When CuPd2Cl6 [#2] is calculated with r2SCAN+rVV10, the unit cell volume (9 atoms) is 206.3 Å³.
When Ca2PdPtAu2Al4 [#38] is calculated with DFT-PBEsol, the unit cell volume (Z = 2) is 385.5 Å³.
When cubic Mg2Ge is calculated with DFT-PBEsol, the unit cell volume is 257.1 Å³ and the number of atoms in the cell is 12.
When zinc-blende BP [#216] is calculated with DFT (LDA), the unit cell volume is 90.69 Å³ and the number of formula units Z is 4.